Computed values

formula; space group; theory; result
In2Si2O7; C2/m; DFT-HSE06; "unit-cell volume (22 atoms) 263.6 Å³; volume per atom 11.98 Å³"
In4C2Sn; R3m; vdW-DF-cx; unit-cell volume (hexagonal axes, 21 atoms) 456.8 Å³